Calculated properties

| crystal | symmetry | theory | colour CIELAB (L*) | colour CIELAB (a*) | colour CIELAB (b*) | colour CIELAB (C*) |
|---|---|---|---|---|---|---|
| Bi2Zr3Sb | Cmcm, #63 | r2SCAN+rVV10 | 76 | 0.00 | 3 | 3 |
| GaCu3Pt4 | P4/mmm, #123 | r2SCAN meta-GGA | 82 | 1 | 7 | 8 |